First-principles data

compound & symmetry & functional & largest shear thickness coupling k2 [%] & largest clamped film e31f [C/m²] & largest harvesting figure [GPa] \\
\hline
SrYCoO4 & I4mm & r2SCAN+U & 1.6 & 0.82 & 3.4 \\
In2 Se1 Te3 Zn1 & P1, #1 & r2SCAN+rVV10 and r2SCAN & 1.1 & 0.18 & 0.31 \\
As2 Ba1 Sr1 Zn1 & Cmc21, #36 & r2SCAN+rVV10 and r2SCAN & 21.3 & 1.43 & 11.2 \\
NaH6TeO6F & R3 & r2SCAN+rVV10 and r2SCAN & 1.4 & 0.25 & 1.1 \\
Cd1 Mg4 S5 & I-4m2, #119 & r2SCAN meta-GGA & 4.9 & 0.32 & 1.7 \\